Calculated properties

trigonal Ta$_{2}$NS$_{2}$ (P$\bar{3}$m1); r2SCAN+rVV10; density: 9.15 g/cm³; energy above the convex hull of competing phases: 105 meV per atom; E$_{coh}$: 6.73 eV per atom; DOS(E$_{F}$): 0.28 per eV per atom